tetragonal VMnPd₂ in P4/mmm; DFT-r2SCAN; volume of the unit cell 58.04 Å³; number of atoms in the cell 4
orthorhombic Fe₂BiSbO₈ in Immm; DFT-r2SCAN; volume of the conventional unit cell (Z = 2) 277.5 Å³
rocksalt zinc telluride in Fm3̄m; DFT-PBE; cell volume V 195.2 Å³; number of formula units Z 4
hexagonal SrNi₂Ir₃ in P6/mmm; DFT-r2SCAN; unit cell volume (6 atoms) 97.20 Å³
monoclinic Mn₂PtO₆ in C2/m; DFT (LDA); cell volume V (Z = 2) 176.6 Å³; volume per atom 9.810 Å³
orthorhombic YMnB₄ in Pbam; DFT-r2SCAN; cell volume V (Z = 4) 233.3 Å³
alpha-elemental boron in R3̄m; DFT (LDA); unit cell volume (hexagonal axes) 252.5 Å³; number of atoms in the cell 36
orthorhombic tungsten(IV) oxide (WO₂) in Pbcn; DFT-r2SCAN; unit cell volume (12 atoms) 131.8 Å³; volume per atom 10.99 Å³
clausthalite (lead monoselenide); r²SCAN+rVV10; unit cell volume (Z = 4) 231.0 Å³
tetragonal SrHfPd₂ in P4/mmm; DFT-PBEsol; cell volume 84.51 Å³; number of formula units Z 1
KLiZnO2 in C2/m; DFT-r2SCAN; cell volume V 254.6 Å³; number of formula units Z 4; volume per atom 12.73 Å³
monoclinic Al₄Si₄TeS₃ in Pm; r²SCAN+rVV10; unit cell volume 277.3 Å³; number of formula units Z 1
orthorhombic GaAlAsSb in Pmc2₁; DFT-r2SCAN; cell volume V 207.1 Å³; number of atoms in the cell 8
orthorhombic Cs₁₀TaAsS₈Cl₄ in Imm2; HSEsol; cell volume V (48 atoms) 1875 Å³
orthorhombic MnFeP in Pnma; DFT-r2SCAN; unit cell volume 139.0 Å³; number of formula units Z 4
body-centered cubic gold; MACE-MPA-0 (machine-learned potential); cell volume 36.42 Å³; number of atoms in the cell 2
pyrochlore silver tantalate; PET-MAD-S 1.6+D3(BJ) (machine-learned potential); volume of the conventional unit cell (80 atoms) 1119 Å³
Li3Al in I4/mmm; DFT-PBE; unit cell volume 134.9 Å³; number of atoms in the cell 8; volume per atom 16.86 Å³
monoclinic TiGe₂O₆ in C2; rigid-ion Morse (force field); cell volume V (Z = 2) 317.1 Å³
tetragonal AgCuIn₄ in I422; SevenNet-0 (machine-learned potential); conventional cell volume (12 atoms) 263.8 Å³; volume per atom 21.99 Å³
RbLiBeF4 in P3; DFT-r2SCAN; conventional cell volume 187.0 Å³; number of atoms in the cell 14
monoclinic bismuth orthoniobate (BiNbO₄) in P2/c; DFT-r2SCAN; cell volume 158.7 Å³; number of atoms in the cell 12
cubic LiMgPd₂ in Fm3̄m; DFT-PBE; cell volume V 237.8 Å³; number of atoms in the cell 16
Ba3GeO in Imma; WC; cell volume V (20 atoms) 598.4 Å³
tetragonal TlBiO₂ in I4̄; DFT-PBEsol; unit cell volume (Z = 8) 755.8 Å³
tetragonal SiS2 in I-42d; DFT-r2SCAN; cell volume V 268.3 Å³; number of formula units Z 4
trigonal Ni₂AsO₆ in P312; r²SCAN+U; unit-cell volume (9 atoms) 84.33 Å³
triclinic C₈H₁₄O₆Te₂ in P1̄; rVV10; volume of the conventional unit cell (30 atoms) 286.1 Å³
rhombohedral Li₃AuSn in R3m; r²SCAN+rVV10; volume of the unit cell (hexagonal axes) 251.7 Å³; number of formula units Z 3
cubic PtLiSi in F4̄3m; DFT-PBEsol; volume of the unit cell (Z = 4) 182.3 Å³
Ti4PdPt3Si4 in P-43m; DFT-PBEsol; unit cell volume 198.5 Å³; number of formula units Z 1; volume per atom 16.54 Å³
BaSrHfZrO6 in F-43m; DFT-r2SCAN; cell volume (40 atoms) 577.1 Å³